First-principles data

Ga4AlBP4Sb2 [Cm] by SevenNet-l3i5 (machine-learned potential) => lowest optical-branch frequency at the BZ center (negative for an imaginary mode) 70.22 cm-1
Mg₃HgO₄ [Cm] by HSE06 hybrid DFT => HSE06-calculated scattering efficiency S of the strongest Raman band above 50 cm⁻¹ 77.6 10⁻⁹ per cm and steradian, sum of HSE06 scattering efficiencies of all Raman peaks above 50 cm⁻¹ excluding longitudinal optical phonons 378.1 10⁻⁹ per cm and steradian, area of the dominant Raman line normalised to that of the whole spectrum, from the HSE06 hybrid functional 21 %, HSE06 maximum zone-center phonon frequency without the non-analytical term correction 569 cm-1
SnSc₄Se₇ [P3̄m1] by LDA (VWN) => calculated E_g^dir 1.147 eV
In₈Sn₃Bi₂ [C2/m] by r2SCAN meta-GGA => worst-axis ρ_0λ 15.9 ×10⁻¹⁶ Ω m²
Sn₂Ge₃Te₅ [Immm] by DFT (PBEsol) => formation energy -0.15 eV atom⁻¹
Zr₂IrNi₃ [R3̄m] by DFT (PBEsol) => incompressibility 209 GPa
K₂AgPu₃O₁₂ [R3̄m] by r2SCAN+U => magnetic moment 0.06 μB/atom
Zr₃MoCu₂ [P4/mmm] by PET-OMat-S (machine-learned potential) (remark: without LO-TO splitting) => top zone-centre optical mode 205 cm-1
CaGe2O5 [Pbam], Co on Ge's site, site 4e at 0 0 0.25, in the growth that favours it most by r2SCAN with HSE06 band edges => formation energy (E_F = E_g/2) 0.68 eV
Cu₂ZnSnSe₃S [Cm] by r2SCAN meta-GGA => mean on-site force constant Φ_ii of Cu 63 N/m, mean on-site force constant Φ_ii of Zn 91 N/m, mean on-site force constant Φ_ii of Sn 177 N/m, mean on-site force constant Φ_ii of Se 131 N/m, mean on-site force constant Φ_ii of S 141 N/m
NaEuCu₂F₈ [I422] by r2SCAN meta-GGA => mean on-site force constant Φ_ii of Na 46 N/m, mean on-site force constant Φ_ii of Eu 253 N/m, mean on-site force constant Φ_ii of Cu 261 N/m, mean on-site force constant Φ_ii of F 111 N/m
Sc5SbTe4 [Immm] by r2SCAN meta-GGA => volume per atom 25.5 A^3/atom